DFT results

r2SCAN+rVV10 predicts that melt-quenched amorphous Ge0.25Se0.46S0.29 (remark: a learned potential made the glass) has a lattice vibrational entropy at room temperature of 4.43 k_B per atom and a zero-point vibrational energy (ZPVE) of 33.9 meV atom⁻¹.
When Zn (P63/mmc) is measured, the Sommerfeld coefficient is 0.653 mJ/(mol K²) and the plasma energy is 10.01 eV. r²SCAN gives hcp zinc a ΔSC of 0.073 meV, a London penetration depth λL of 26 nm, a coherence length of 3100 nm, an electronic heat capacity coefficient renormalised by electron-phonon coupling of 0.65 mJ/(K² mol of formula units), a Fermi-level density of states g(EF) summed over spin of 0.19 per eV per atom and a ħω_p of 9.3 eV.
r²SCAN predicts that Co2PdPt2 (C2/m) has an E_hull of 51 meV atom⁻¹, an E_coh per atom of 5.05 eV per atom, a density of states at the Fermi level of 0.74 per eV per atom, a bare linear specific-heat coefficient γb of 8.70 mJ/(mol K²), a calculated density of 14.8 g cm⁻³ and a spin-orbit-corrected formation energy per atom of -0.064 eV per atom.
r²SCAN predicts that orthorhombic AlAg2BaS4 (I222, No. 23) has an E_hull of 15 meV atom⁻¹, an E_coh per atom of 4.01 eV per atom, a density of states at the Fermi level of 0.42 per eV per atom, a bare linear specific-heat coefficient γb of 7.84 mJ/(mol K²) and a calculated density of 4.60 g cm⁻³.
PBEsol+DMFT gives Ti4Al (I4/m) (on the lattice of Zr4Al) a Sommerfeld constant of 35.905 mJ/(mol K²).
PBEsol+DMFT gives rhombohedral AlTi3N (R-3m, No. 166) a Sommerfeld constant of 12.125 mJ/(mol K²).
r²SCAN predicts that tetragonal Pd4RhCa5 (P4/mmm, No. 123) has an E_hull of 40 meV atom⁻¹, an E_coh per atom of 3.81 eV per atom, a density of states at the Fermi level of 0.34 per eV per atom, a bare linear specific-heat coefficient γb of 8.0 mJ/(mol K²) and a calculated density of 5.76 g cm⁻³.
PBEsol+DMFT predicts that the (11-20) surface of Co2AgCu (R-3m) (5.2 Å film) has a Sommerfeld constant of 81.52 mJ/(mol K²).
r²SCAN predicts that hexagonal CoTi6As2 (P-62m, No. 189) has an E_hull of 13 meV atom⁻¹, an E_coh per atom of 5.00 eV per atom, a density of states at the Fermi level of 0.58 per eV per atom, a bare linear specific-heat coefficient γb of 12.24 mJ/(mol K²) and a calculated density of 5.91 g cm⁻³.
r²SCAN predicts that tetragonal Sn2Au2PdMg5 (P4/mbm, No. 127) has an E_hull of 110 meV atom⁻¹, an E_coh per atom of 2.99 eV per atom, a density of states at the Fermi level of 0.30 per eV per atom, a bare linear specific-heat coefficient γb of 7.1 mJ/(mol K²), a calculated density of 7.03 g cm⁻³ and a spin-orbit-corrected formation energy per atom of -0.390 eV per atom.
r²SCAN gives orthorhombic IrLa2Si (Amm2, No. 38) an E_hull of 66 meV atom⁻¹, an E_coh per atom of 5.74 eV per atom, a density of states at the Fermi level of 0.85 per eV per atom, a bare linear specific-heat coefficient γb of 8.00 mJ/(mol K²), a calculated density of 8.18 g cm⁻³ and a spin-orbit-corrected formation energy per atom of -0.824 eV per atom.
r²SCAN predicts that tetragonal ZnAuCoNb (P4mm, No. 99) has an E_hull of 38 meV atom⁻¹, an E_coh per atom of 4.17 eV per atom, a density of states at the Fermi level of 0.40 per eV per atom, a bare linear specific-heat coefficient γb of 3.76 mJ/(mol K²), a calculated density of 11.59 g cm⁻³ and a spin-orbit-corrected formation energy per atom of -0.169 eV per atom.
r²SCAN gives Sr3PdIn3Sn2 (P-62m) an E_hull of 33 meV atom⁻¹, an E_coh per atom of 3.24 eV per atom, a density of states at the Fermi level of 0.39 per eV per atom, a bare linear specific-heat coefficient γb of 8.19 mJ/(mol K²), a calculated density of 6.25 g cm⁻³ and a spin-orbit-corrected formation energy per atom of -0.669 eV per atom.
r²SCAN predicts that monoclinic Au2Ag5Pd (Cm, No. 8) has an E_hull of 11 meV atom⁻¹, an E_coh per atom of 3.24 eV per atom, a density of states at the Fermi level of 0.25 per eV per atom, a bare linear specific-heat coefficient γb of 4.64 mJ/(mol K²), a calculated density of 12.68 g cm⁻³ and a spin-orbit-corrected formation energy per atom of -0.078 eV per atom.
PBEsol+DMFT predicts that monoclinic Co2La2Ca (P2/m, No. 10) has a Sommerfeld constant of 13.680 mJ/(mol K²).
PBEsol+DMFT gives tetragonal In2Rh (I4/mcm, No. 140) a Sommerfeld constant of 3.279 mJ/(mol K²).
r²SCAN gives cubic GaMn4Se8 (F-43m, No. 216) an E_hull of 24 meV atom⁻¹, an E_coh per atom of 3.49 eV per atom, a density of states at the Fermi level of 0.24 per eV per atom, a bare linear specific-heat coefficient γb of 7.3 mJ/(mol K²) and a calculated density of 5.32 g cm⁻³.
r²SCAN predicts that La2Mg3Ag (Pmm2) has an E_hull of 64 meV atom⁻¹, an E_coh per atom of 2.79 eV per atom, a density of states at the Fermi level of 0.72 per eV per atom, a bare linear specific-heat coefficient γb of 10.26 mJ/(mol K²) and a calculated density of 4.69 g cm⁻³.
r²SCAN gives cubic Al2Ta3N (P4132, No. 213) an E_hull of 2 meV atom⁻¹, an E_coh per atom of 6.70 eV per atom, a density of states at the Fermi level of 0.26 per eV per atom, a bare linear specific-heat coefficient γb of 3.72 mJ/(mol K²), a calculated density of 11.81 g cm⁻³ and a spin-orbit-corrected formation energy per atom of -0.724 eV per atom.
r²SCAN gives Mg3Rh4Ge (P4/mmm) an E_hull of 0.0 meV atom⁻¹, an E_coh per atom of 4.47 eV per atom, a density of states at the Fermi level of 0.31 per eV per atom, a bare linear specific-heat coefficient γb of 5.76 mJ/(mol K²) and a calculated density of 8.12 g cm⁻³.
r2SCAN, harmonic predicts that orthorhombic GaBiO3 (Pmc21, No. 26) has an edge wavenumber ratio ν_high/ν_low for the first gap in the r2SCAN lattice vibration spectrum (1 in the absence of a gap) of 1, a r2SCAN zero-point vibrational energy of 59.1 meV atom⁻¹ and a DFT (r2SCAN) vibrational entropy at T = 298 K of 115.0 J/(mol K).
r²SCAN predicts that Ca6PtAu (Amm2) has an E_hull of 11 meV atom⁻¹, an E_coh per atom of 3.26 eV per atom, a density of states at the Fermi level of 0.71 per eV per atom, a bare linear specific-heat coefficient γb of 13.36 mJ/(mol K²), a calculated density of 4.12 g cm⁻³ and a spin-orbit-corrected formation energy per atom of -0.558 eV per atom.
PBEsol+DMFT predicts that monoclinic Zn3NiY(010) surface (P21/m, No. 11) (4.0 Å thin film) has a Sommerfeld constant of 8.050 mJ/(mol K²).
r²SCAN predicts that NbCu3 (Pmmn) has an E_hull of 94 meV atom⁻¹, an E_coh per atom of 4.45 eV per atom, a density of states at the Fermi level of 0.29 per eV per atom, a bare linear specific-heat coefficient γb of 2.76 mJ/(mol K²) and a calculated density of 8.98 g cm⁻³.
In experiments on GaF3 (R-3c), the heat capacity is 89.01 J/(mol K) (298 K) and the standard entropy is 96 J/(mol K) (298.15 K). PET-OMAD-S (machine-learned potential) gives GaF3 (R-3c) a directionally averaged linear coefficient of thermal expansion (CTE) at room temperature of 22.88 ppm/K, an α⊥c(300 K) of 35.42 ppm/K, a linear expansion coefficient α∥c at room temperature of -2.202 ppm/K, a Grüneisen γ(300 K) of 0.745, a molar heat capacity at constant pressure and 300 K of 83.68 J/(mol K) and a third-law entropy at 298.15 K of 88.16 J/(mol K).
r²SCAN gives rhombohedral Sn2AuAs (R-3m, No. 166) an E_hull of 21 meV atom⁻¹, an E_coh per atom of 3.29 eV per atom, a density of states at the Fermi level of 0.30 per eV per atom, a bare linear specific-heat coefficient γb of 2.80 mJ/(mol K²), a calculated density of 9.04 g cm⁻³ and a spin-orbit-corrected formation energy per atom of -0.078 eV per atom.
r²SCAN predicts that tetragonal Ga2Co2Ca (P4/nmm, No. 129) has an E_hull of 215 meV atom⁻¹, an E_coh per atom of 3.59 eV per atom, a density of states at the Fermi level of 0.52 per eV per atom, a bare linear specific-heat coefficient γb of 6.15 mJ/(mol K²) and a calculated density of 5.96 g cm⁻³.
PBEsol+DMFT predicts that tetragonal Mn3MoTi2 (P4/mmm, No. 123) has a Sommerfeld constant of 22.200 mJ/(mol K²).
r²SCAN gives tetragonal PdCo2Ti2 (P4/mbm, No. 127) an E_hull of 126 meV atom⁻¹, an E_coh per atom of 4.91 eV per atom, a density of states at the Fermi level of 0.52 per eV per atom, a bare linear specific-heat coefficient γb of 6.15 mJ/(mol K²) and a calculated density of 7.84 g cm⁻³.
r2SCAN, harmonic predicts that orthorhombic SnAu2Na3 (Fmm2, No. 42) has an edge wavenumber ratio ν_high/ν_low for the first gap in the r2SCAN lattice vibration spectrum (1 in the absence of a gap) of 1, a r2SCAN zero-point vibrational energy of 20.9 meV atom⁻¹ and a DFT (r2SCAN) vibrational entropy at T = 298 K of 264.0 J/(mol K).
r²SCAN gives monoclinic Ga4La3Ge4 (P2/m, No. 10) an E_hull of 11 meV atom⁻¹, an E_coh per atom of 4.21 eV per atom, a density of states at the Fermi level of 0.14 per eV per atom, a bare linear specific-heat coefficient γb of 3.7 mJ/(mol K²) and a calculated density of 6.34 g cm⁻³.
r2SCAN+rVV10 predicts that monoclinic TaFe2Te3 (P21/m, No. 11) has an E_hull of 21 meV atom⁻¹, an E_coh per atom of 4.52 eV per atom, a density of states at the Fermi level of 0.20 per eV per atom, a bare linear specific-heat coefficient γb of 2.88 mJ/(mol K²), a calculated density of 7.83 g cm⁻³ and a spin-orbit-corrected formation energy per atom of -0.228 eV per atom.